| crystal | space group | functional | formation energy [eV atom⁻¹] |
|---|---|---|---|
| monoclinic indium bismuth selenide (InBiSe$_{2}$) | C2/c | RPA@r2SCAN | -0.39 |
| tetragonal ZnAgAu$_{2}$Sc$_{2}$Mg$_{2}$ | P$\bar{4}$m2 | PBEsol | -0.55 |